C30H28S2 (P-1); r²SCAN+rVV10; electron density-of-states effective mass: 7.7 m_e; conduction-band effective DOS at 300 K: 5.3e+20 cm^-3; energy difference between the first and second conduction bands: 0.65 eV; valence-band hole effective mass: 2.9 m_e; hole density-of-states effective mass: 4.4 m_e; effective DOS N_v (T = 300 K): 2.3e+20 cm^-3